Calculated properties

## V3O5(OH) in Pmn2_1, No. 31
r²SCAN results
magnetic moment: 4.0 μB per formula unit

## La6Co2Ga in Immm, No. 71
r²SCAN results
magnetic moment: 0.00 μB per formula unit

## RbTl2BO3 in P2_13, No. 198
r2SCAN+rVV10 results
net magnetic moment: 0.00 μB/formula unit

## GdPtHgCd in F-43m, No. 216
GGA-PBEsol results
remark: another spin order may be lower
net moment per formula unit: 7.15 μB

## CaCu4Cd2 in I4/mmm
r²SCAN results
net moment: 0.00 μB/formula unit

## FeCu in P4/mmm, No. 123
GGA-PBE results
magnetic moment per formula unit: 2.43 μB

## O2H5I in Cm, No. 8
r2SCAN+rVV10 results
total magnetic moment per formula unit: 0.00 μB

## Cs5RbFe2O5 in Cm, No. 8
r²SCAN results
magnetic moment: 0.00 μB/formula unit